First-principles data

When Ge4Se [#71] is calculated with DFT (r2SCAN), the unit cell volume (Z = 8) is 1004 Å³ and the volume per atom is 25.10 Å³. We ran DFT-PBEsol on wurtzite-derived ZnSiN2 and found that its volume of the unit cell (16 atoms) is 164.5 Å³ and its volume per atom is 10.28 Å³. We ran DFT (r2SCAN) on VNbSe4 [#51] and found that its unit cell volume is 443.8 Å³, its number of atoms in the cell is 12 and its volume per atom is 36.98 Å³. We ran r2SCAN+D3(BJ) on Sb2S3 [P-1] and found that its volume of the conventional unit cell is 564.8 Å³, its number of atoms in the cell is 20 and its volume per atom is 28.24 Å³. We ran vdW-DF on HfTaSe3Te [#156] and found that its unit cell volume (6 atoms) is 164.6 Å³. We ran DFT (r2SCAN) on Mo2AlSi3 [#5] and found that its cell volume V is 165.0 Å³ and its number of formula units Z is 2. When wurtzite MgTe is calculated with DFT (LDA), the conventional cell volume (Z = 2) is 130.0 Å³. We ran PET-MAD-S 1.6 (machine-learned potential) on CsCl-type RuSi [#221] and found that its unit-cell volume is 24.75 Å³, its number of atoms in the cell is 2 and its volume per atom is 12.37 Å³.